DFT results

crystal & space group & theory & remark & result & measured \\
\hline
In$_3$(BF$_4$)F$_2$ & Cmcm & r2SCAN+rVV10 & - & mass density 4.19 g/cc & - \\
MgInGaTe2Se2 & C2 & r2SCAN+rVV10 & - & mass density 4.93 g/cc; cohesion energy 3.29 eV atom⁻¹ & - \\
FeTiSnO$_6$ & P$\bar{1}$ & r2SCAN+U+rVV10 & - & mass density 5.08 g/cc; formation energy with respect to competing phases 70 meV per atom & - \\
SiI$_2$ & P$\bar{3}$m1 & r2SCAN+rVV10 & - & mass density 4.58 g/cc; cohesion energy 2.61 eV atom⁻¹ & - \\
BaSrZnWO$_6$ & I$\bar{4}$ & r2SCAN meta-GGA & - & mass density 7.28 g/cc; formation energy with respect to competing phases 12 meV per atom; cohesion energy 5.71 eV atom⁻¹ & - \\
LiCu$_3$SiTe$_4$ & P$\bar{4}$3m & GGA-PBEsol & - & mass density 5.81 g/cc; formation energy with respect to competing phases 116 meV per atom; density of states at the Fermi level 0.11 per eV per atom & - \\
VOF$_2$ & Cc & r2SCAN+U & - & mass density 3.46 g/cc; formation energy with respect to competing phases 30 meV per atom & VOF2 (phase not stated): density = 3.396 g/cm³ (293 K, pycnometry) \\
ScBeCH & P6$_3$mc & r2SCAN meta-GGA & - & mass density 3.12 g/cc; formation energy with respect to competing phases 35 meV per atom; cohesion energy 4.98 eV atom⁻¹; density of states at the Fermi level 0.04 per eV per atom & - \\
CaCd$_2$ & Imma & r2SCAN meta-GGA & - & mass density 5.62 g/cc; formation energy with respect to competing phases -41 meV per atom; cohesion energy 1.78 eV atom⁻¹; density of states at the Fermi level 0.56 per eV per atom & - \\
LaAu$_5$Cd & I$\bar{4}$m2 & r2SCAN meta-GGA & - & mass density 14.33 g/cc; formation energy with respect to competing phases -6 meV per atom; cohesion energy 3.70 eV atom⁻¹; density of states at the Fermi level 0.38 per eV per atom & - \\
a-Co-Zr-P (18 at.% Zr and 6 at.% P, balance Co) & - & r2SCAN meta-GGA & a learned potential made the glass & ρ 8.152 g/cc; E$_{form}$ -0.116 eV atom⁻¹ & - \\
SrLa$_8$Zr$_7$N$_{16}$ & P1 & r2SCAN meta-GGA & - & mass density 7.10 g/cc; formation energy with respect to competing phases 23 meV per atom; cohesion energy 6.36 eV atom⁻¹; density of states at the Fermi level 0.24 per eV per atom & - \\
Li$_2$Ag$_5$Cd$_5$ & C2/m & r2SCAN meta-GGA & - & mass density 8.49 g/cc; formation energy with respect to competing phases 20 meV per atom; cohesion energy 2.04 eV atom⁻¹; density of states at the Fermi level 0.26 per eV per atom & - \\
NaTaWN4 & P-1 & r2SCAN meta-GGA & - & mass density 7.90 g/cc; formation energy with respect to competing phases 26 meV per atom; cohesion energy 5.98 eV atom⁻¹ & - \\
MnTi$_2$O$_4$ & Fd$\bar{3}$m & r2SCAN meta-GGA & - & mass density 4.56 g/cc; formation energy with respect to competing phases 39 meV per atom; cohesion energy 6.24 eV atom⁻¹; density of states at the Fermi level 0.44 per eV per atom & density = 4.48 g/cm³ (spinel, X-ray density) \\
Ba4PtO6 & R-3c & r2SCAN+rVV10 & - & mass density 7.37 g/cc; formation energy with respect to competing phases -31 meV per atom; cohesion energy 5.36 eV atom⁻¹ & - \\